DFT results

Calculations on CrSbSe4 in C2/m (at 600 K) with r2SCAN+rVV10 yield a median mean free path of heat-carrying phonons of 35 nm, a median phonon group velocity (heat-carrying modes) of 2.4 km/s and a κ-weighted median phonon relaxation time of 13 ps.
With r2SCAN+U, we obtain for MgMnSbO6 in P-31c (at a temperature of 300 K) (remark: metallic, and in good metals electrons carry most of the heat; the lattice part leaves out scattering by electrons, so may be too high) a κL along a of 6.2 W m-1 K-1, a LTC along the b-axis of 6.2 W m-1 K-1 and a lattice part of the thermal conductivity along c of 3.6 W m-1 K-1.
Measurements on YV2Co10 (ThMn12 type, I4/mmm) find a saturation moment per atom of 0.54 μB (average per 3d transition metal atom). With r2SCAN meta-GGA, we obtain for YV2Co10 in Immm a saturation magnetization of 1.08 T and a spin polarisation at the Fermi level of -48 %.
With DFT (PBEsol), we obtain for IrCo7 in R-3m a magnetization M of 1.45 μB per atom.
Calculations on Mg4Zr in I4/mmm with r2SCAN meta-GGA yield a number of electrons in occupied 4d states per Zr atom of 3.6 and a centroid of the occupied Zr 4d PDOS (EF = 0) of -1.07 eV.
Calculations on C10H11BrO3 in Cc with HSE06 hybrid DFT yield a computed Eg of 4.85 eV.
Calculations on Cd2MgTe3 in Imm2 with r2SCAN meta-GGA yield a volumetric mass density of 5.033 g/cm³, a mean nearest-neighbour distance of 2.811 angstrom, a lattice parameter a of 4.622 angstrom, a cell length b of 13.84 angstrom, a c-axis length of 6.518 angstrom and a Mg-site bond length averaged over the 4 nearest neighbours of 2.797 angstrom.
With r2SCAN+rVV10, we obtain for a F-43m GaSb(110)/P63/m Ba4Ta2O9(10-10) stack a work per unit area to separate the interface into two free surfaces of 0.602 J m⁻², a shortest nearest-neighbor distance across the interface of 1.92 angstrom and a potential step due to the interface dipole of 2.31 eV.
Calculations on Tl2HfBr4F2 in C2/m with r2SCAN+rVV10 shifted to the HSE06 gap yield a refractive index in the long-wavelength limit of 2.04, a high-frequency dielectric constant of 4.15, a refractive index at 589 nm of 2.10, a birefringence in the long-wavelength limit of 0.199, a birefringence at 589 nm of 0.232 and an Abbe coefficient of 22.
With r2SCAN+rVV10, we obtain for LiH2At in Cmcm a number of electrons in occupied 1s states per H atom of 1.0, a VBM-referenced center of mass of the occupied H 1s partial DOS of -4.86 eV, a number of electrons in occupied 6p states per At atom of 5.6 and a VBM-referenced center of mass of the occupied At 6p partial DOS of -0.99 eV.
With r2SCAN meta-GGA, we obtain for Ca2MnGaS5 in Cmc21 a convex hull distance ΔE_hull of 70 meV atom⁻¹, a cohesive energy Ec of 4.30 eV per atom and a volumetric mass density of 3.22 g/cm³.
Calculations on a-Si0.41C0.24N0.17H0.18 (2.388 g/cm3) with r2SCAN meta-GGA (remark: a learned potential made the glass) yield an εs of 8.32.
With r2SCAN meta-GGA, we obtain for Li2BaMg(PO4)2 in P-3 an electric field gradient (EFG) Vzz at lithium nuclei of 0.083 ×10²¹ V/m², a Li quadrupolar asymmetry parameter ηQ of 0.00, a magnitude of the Li quadrupole coupling constant of 0.081 MHz, a highest NQR transition frequency for Li of 0.040 MHz, an electric field gradient (EFG) Vzz at barium nuclei of -3.07 ×10²¹ V/m² and a Ba quadrupolar asymmetry parameter ηQ of 0.00.
With r2SCAN meta-GGA, we obtain for AgGa in P-6m2 a DOS at EF of 0.25 per eV per atom.
With r2SCAN meta-GGA, we obtain for YMg2Rh4Sn in R-3m a ρ × λ (worst axis) of 24.9 ×10⁻¹⁶ Ω m².
Calculations on Li2C2 in Immm with GW (G0W0@r2SCAN) yield a computed Eg of 5.98 eV.
Calculations on the P2/c Lu2WO6(101)/Pnma TcP3(100) interface with r2SCAN+rVV10 with HSE06 band edges yield an Ev(Lu2WO6) - Ev(TcP3) of -3.73 eV and an Ec(Lu2WO6) - Ec(TcP3) of 0.06 eV.
With r2SCAN meta-GGA, we obtain for HfNi3 in R-3m a stiffness matrix element C11 of 330 GPa, a stiffness matrix element C12 of 135 GPa, a stiffness matrix element C13 of 129 GPa, a stiffness matrix element C33 of 360 GPa, a stiffness matrix element C44 of 79.4 GPa and a stiffness matrix element C14 of -7.6 GPa.
Calculations on Sc4Se5S in Pm with HSE06 hybrid DFT yield an E_form of -1.97 eV per atom.
With HSE06 + SOC, we obtain for p-type conduction in VRuAs in F-43m a maximum S²σ/τ at 300 K of 27 ×10¹⁰ W/(m K² s), a maximum S²σ/τ at 600 K of 72 ×10¹⁰ W/(m K² s) and a maximum S²σ/τ at 900 K of 120 ×10¹⁰ W/(m K² s).
With r2SCAN meta-GGA, we obtain for ScW2 in Fd-3m an optical dielectric constant (real part, 633 nm) of 6.8 and an imaginary relative permittivity (2nk) at 633 nm of 30.
Calculations on Li2Nd2Si3 in Cmcm with r2SCAN meta-GGA yield a λ of 0.17, a relative contribution of the three lowest phonon branches to λ of 11 %, a superconducting Tc without 4f moments of 0.00 K, a Tc (anisotropic gap, no 4f moments) of 0.00 K, an electronic specific heat coefficient γ including electron-phonon enhancement of 2.5 mJ/(K² mol of formula units) and a density of states at the Fermi level for both spins of 0.13 per eV per atom.
With HSE06 fit to orders, we obtain for MnSc2In2Al3O12 in P-6m2 (transition: Néel) a Weiss temperature θ from exchange constants fitted to HSE06 spin-configuration energies of -889 K.
With HSE06 hybrid DFT, we obtain for Tl2Ti(IO3)6 in R-3 a high-frequency dielectric constant of 4.18, an optical index n of 2.04, a birefringence of 0.019, a sub-bandgap reflectance of 0.118 and an electronic polarisability of 53.4 Å³ per formula unit.